Calculated properties

[r²SCAN+U] Bi₂ZnVO₆ (#99): energy above the ground-state hull = 39 meV atom⁻¹, crystallographic density Dx = 7.83 g/cm^3, energy of formation including the spin-orbit interaction = -1.684 eV atom⁻¹
[r²SCAN+rVV10] NaAg₂YCl₆ (#146): energy above the ground-state hull = 16 meV atom⁻¹, cohesive energy per atom = 3.73 eV atom⁻¹, crystallographic density Dx = 3.63 g/cm^3
[r²SCAN+rVV10] K₃HBr₂ (#164): energy above the ground-state hull = 24 meV atom⁻¹, cohesive energy per atom = 2.74 eV atom⁻¹, crystallographic density Dx = 2.48 g/cm^3
[r²SCAN+rVV10] Sb₅O₇I (#190): energy above the ground-state hull = 11 meV atom⁻¹, cohesive energy per atom = 4.06 eV atom⁻¹, crystallographic density Dx = 5.62 g/cm^3, energy of formation including the spin-orbit interaction = -1.325 eV atom⁻¹ [experiment: Sb5O7I (phase not stated): density 5.55 g/cm³]
[DFT-r2SCAN] BaLaON (#29): energy above the ground-state hull = 52 meV atom⁻¹, cohesive energy per atom = 5.49 eV atom⁻¹, crystallographic density Dx = 5.43 g/cm^3
[r²SCAN+rVV10] Sr₂ZnP₂ (#72): energy above the ground-state hull = 0.0 meV atom⁻¹, cohesive energy per atom = 3.66 eV atom⁻¹, crystallographic density Dx = 4.06 g/cm^3
[DFT-r2SCAN] LiMg₂HgF₈ (#65): energy above the ground-state hull = 58 meV atom⁻¹, cohesive energy per atom = 3.86 eV atom⁻¹, crystallographic density Dx = 4.64 g/cm^3, energy of formation including the spin-orbit interaction = -2.821 eV atom⁻¹
[r²SCAN+rVV10] Rb₃YBi₂S₆ (#12): energy above the ground-state hull = 0.0 meV atom⁻¹, cohesive energy per atom = 3.89 eV atom⁻¹, crystallographic density Dx = 4.74 g/cm^3, energy of formation including the spin-orbit interaction = -1.293 eV atom⁻¹
[r²SCAN+U] Cu₂InIrO₆ (#15): energy above the ground-state hull = 139 meV atom⁻¹, crystallographic density Dx = 7.43 g/cm^3, energy of formation including the spin-orbit interaction = -1.007 eV atom⁻¹
[r²SCAN+rVV10] C₁₀H₁₄N₄O₄S (#43): energy above the ground-state hull = 149 meV atom⁻¹, cohesive energy per atom = 4.71 eV atom⁻¹, crystallographic density Dx = 1.53 g/cm^3
[r²SCAN+rVV10] Tl₃La₂DyTe₆ (#12) (remark: 4f levels left out): energy above the ground-state hull = 4 meV atom⁻¹, crystallographic density Dx = 6.96 g/cm^3, energy of formation including the spin-orbit interaction = -1.252 eV atom⁻¹
[r²SCAN+rVV10] C₁₈H₁₅ClN₄O₂ (#2): energy above the ground-state hull = 236 meV atom⁻¹, cohesive energy per atom = 5.12 eV atom⁻¹, crystallographic density Dx = 1.53 g/cm^3
[DFT-r2SCAN] Tl2SrSnO6 (R3): energy above the ground-state hull = 64 meV atom⁻¹, cohesive energy per atom = 4.20 eV atom⁻¹, crystallographic density Dx = 8.10 g/cm^3, energy of formation including the spin-orbit interaction = -1.548 eV atom⁻¹
[DFT-r2SCAN] BaAgScSe₂S (#63): energy above the ground-state hull = 35 meV atom⁻¹, cohesive energy per atom = 4.52 eV atom⁻¹, crystallographic density Dx = 5.42 g/cm^3
[r²SCAN+rVV10] KHfS₃ (#15): energy above the ground-state hull = 33 meV atom⁻¹, cohesive energy per atom = 4.95 eV atom⁻¹, crystallographic density Dx = 4.03 g/cm^3, energy of formation including the spin-orbit interaction = -1.578 eV atom⁻¹
[DFT-r2SCAN] NaY₂TaO₆ (#146): energy above the ground-state hull = 46 meV atom⁻¹, cohesive energy per atom = 6.78 eV atom⁻¹, crystallographic density Dx = 5.84 g/cm^3, energy of formation including the spin-orbit interaction = -3.350 eV atom⁻¹
[DFT-r2SCAN] CuCrO₄ (#15): energy above the ground-state hull = 51 meV atom⁻¹, cohesive energy per atom = 4.52 eV atom⁻¹, crystallographic density Dx = 3.43 g/cm^3
[r²SCAN+rVV10] C₈H₁₂O₂S (#4): energy above the ground-state hull = 187 meV atom⁻¹, cohesive energy per atom = 4.49 eV atom⁻¹, crystallographic density Dx = 1.43 g/cm^3
[r²SCAN+U] BaSrFe₄O₈ (#44): energy above the ground-state hull = 0.0 meV atom⁻¹, crystallographic density Dx = 4.56 g/cm^3
[DFT-r2SCAN] BaLa₂CdO₅ (#140): energy above the ground-state hull = 52 meV atom⁻¹, cohesive energy per atom = 5.70 eV atom⁻¹, crystallographic density Dx = 6.83 g/cm^3
[r²SCAN+U] BaCoNb₂O₈ (#2): energy above the ground-state hull = 147 meV atom⁻¹, crystallographic density Dx = 4.82 g/cm^3
[r²SCAN+rVV10] Na₃LuAt₆ (#5): energy above the ground-state hull = 16 meV atom⁻¹, crystallographic density Dx = 6.29 g/cm^3, energy of formation including the spin-orbit interaction = -1.109 eV atom⁻¹
[r²SCAN+U] Ca₂Fe(BO₃)₂ (#12): energy above the ground-state hull = 29 meV atom⁻¹, crystallographic density Dx = 3.62 g/cm^3
[r²SCAN+rVV10] C14H12N4O3S (P21): energy above the ground-state hull = 341 meV atom⁻¹, cohesive energy per atom = 4.97 eV atom⁻¹, crystallographic density Dx = 1.65 g/cm^3
[r²SCAN+U+rVV10] Tl₂MoSCl₅ (#107): energy above the ground-state hull = 114 meV atom⁻¹, crystallographic density Dx = 5.16 g/cm^3, energy of formation including the spin-orbit interaction = -0.959 eV atom⁻¹
[DFT-r2SCAN] Cu₃VSeS₃ (#160): energy above the ground-state hull = 0.0 meV atom⁻¹, cohesive energy per atom = 4.15 eV atom⁻¹, crystallographic density Dx = 4.33 g/cm^3
[r²SCAN+rVV10] C₂₆H₂₆Br₂N₄O₂ (#2): energy above the ground-state hull = 237 meV atom⁻¹, cohesive energy per atom = 4.90 eV atom⁻¹, crystallographic density Dx = 1.68 g/cm^3
[r²SCAN+rVV10] K₂VTe₃ (#2): energy above the ground-state hull = 39 meV atom⁻¹, cohesive energy per atom = 3.23 eV atom⁻¹, crystallographic density Dx = 3.87 g/cm^3, energy of formation including the spin-orbit interaction = -0.845 eV atom⁻¹
[r²SCAN+U] Ca₃FeAlSi₃O₁₂ (#206): energy above the ground-state hull = 3 meV atom⁻¹, crystallographic density Dx = 3.72 g/cm^3
[DFT-r2SCAN] Sr₂Al₃O₆F (#2): energy above the ground-state hull = 0.0 meV atom⁻¹, cohesive energy per atom = 6.14 eV atom⁻¹, crystallographic density Dx = 3.74 g/cm^3
[DFT-r2SCAN] BaNi2S3 (P41212): energy above the ground-state hull = 36 meV atom⁻¹, cohesive energy per atom = 4.46 eV atom⁻¹, crystallographic density Dx = 4.62 g/cm^3
[r²SCAN+rVV10] PuGeI₆ (#12): energy above the ground-state hull = 92 meV atom⁻¹, cohesive energy per atom = 2.83 eV atom⁻¹, crystallographic density Dx = 5.57 g/cm^3, energy of formation including the spin-orbit interaction = -0.767 eV atom⁻¹